compound, space group, method, magnetic moment [μB/atom]
cubic MnORuTiZr3, "F-43m, cubic", r2SCAN, 0.00
triclinic C13H14BrCuN3O6, "P-1, triclinic", r2SCAN+rVV10, 0.03
AgPu2F8, C2/m, r2SCAN, 0.82
monoclinic As3Sb4Se, "Pm, monoclinic", r2SCAN+rVV10, 0.00